Calculated properties

Task: estimate the HSE result for Rb$_{3}$SrNb$_{4}$(PO$_{4}$)$_{8}$ in C2/m.
Answer: cell volume (Z = 2) 1531 Å³ and volume per atom 15.95 Å³

Q: What does r²SCAN give for Ca$_{2}$Rh$_{6}$B in Fm$\bar{3}$m?
A: The cell volume (Z = 4) is 538.9 Å³.

Task: estimate the r²SCAN result for Ba$_{2}$RhPdZn$_{6}$ in Fm$\bar{3}$m.
Answer: cell volume 927.2 Å³, number of formula units Z 4 and volume per atom 23.18 Å³

Task: estimate the MS2 result for CsRbTeF4Br2 in I-4m2.
Answer: cell volume (18 atoms) 541.3 Å³

Q: What does r2SCAN+U give for La$_{3}$CoO$_{6}$ in Cmc2$_{1}$?
A: The cell volume is 632.8 Å³ and the number of atoms in the cell is 40.

Task: estimate the HSE12 result for In5As3S2O in Pmm2.
Answer: cell volume (Z = 1) 307.7 Å³

Task: estimate the optB88-vdW result for OsSi in Pm-3m.
Answer: cell volume (Z = 1) 26.50 Å³

Task: estimate the r²SCAN result for Bi$_{2}$MgIrO$_{6}$ in P2$_{1}$/c.
Answer: cell volume 250.4 Å³ and number of formula units Z 2

Q: What does r2SCAN+rVV10 give for ZrSn$_{2}$S$_{2}$Se$_{4}$ in C2/m?
A: The cell volume is 455.0 Å³ and the number of formula units Z is 2.

Task: estimate the HSE result for CsYMgF6 in F-43m.
Answer: cell volume 611.3 Å³ and number of formula units Z 4

Task: estimate the r²SCAN result for A15 Ta$_{3}$Pt.
Answer: cell volume (Z = 2) 137.7 Å³

Q: What does r²SCAN give for Cs2PtCl4IBr in No. 107?
A: The cell volume is 597.9 Å³ and the number of formula units Z is 2.

Q: What does r²SCAN give for NaSbS2 in C2/m?
A: The cell volume is 378.4 Å³ and the number of atoms in the cell is 16.

Task: estimate the r2SCAN+rVV10 result for Ir$_{5}$Ni in P4/mmm.
Answer: cell volume (6 atoms) 80.92 Å³

Task: estimate the r²SCAN result for Ni2ZnB (nickel zinc boride) in Amm2, no. 38.
Answer: cell volume (Z = 4) 157.6 Å³ and volume per atom 9.850 Å³

Task: estimate the PBEsol, at 300 K with vibrations, on the crystal relaxed again in that result for RbTi2(PO4)3 in R-3c.
Answer: cell volume (hexagonal axes) 1435 Å³, number of atoms in the cell 108 and volume per atom 13.29 Å³

Task: estimate the r²SCAN result for TlMgI$_{3}$ in Pnma.
Answer: cell volume 729.0 Å³ and number of atoms in the cell 20

Q: What does LDA give for Hf$_{2}$PdTe$_{6}$ in R$\bar{3}$?
A: The cell volume (hexagonal axes, Z = 3) is 726.3 Å³ and the volume per atom is 26.90 Å³.

Q: What does r2SCAN+rVV10 give for CsLa$_{2}$I$_{7}$ in Cmmm?
A: The cell volume is 1005 Å³ and the number of atoms in the cell is 20.

Q: What does r2SCANh give for Mg$_{2}$HgN$_{2}$ in C2/m?
A: The cell volume is 295.4 Å³ and the number of formula units Z is 4.

Q: What does r2SCAN+rVV10 give for Ni$_{3}$RuSb$_{3}$ in C2/m?
A: The cell volume is 451.9 Å³, the number of atoms in the cell is 28 and the volume per atom is 16.14 Å³.

Q: What does PET-OMat-S (machine-learned potential) give for W$_{2}$MoCrC$_{3}$N in P1?
A: The cell volume (24 atoms) is 238.7 Å³ and the volume per atom is 9.947 Å³.

Q: What does r²SCAN give for YGa$_{5}$N$_{6}$ in P$\bar{3}$m1?
A: The cell volume (Z = 1) is 123.3 Å³.

Task: estimate the r²SCAN result for AlGa$_{2}$PAs$_{2}$ in C2/m.
Answer: cell volume 216.6 Å³ and number of formula units Z 2